1. Ba2 O3 Sr1 (space group Immm): r2SCAN isochoric specific heat at 298 K 0.338 J/(g K)
2. β-iron tetraphosphide (space group C2/c): r2SCAN isochoric specific heat at 298 K 0.551 J/(g K)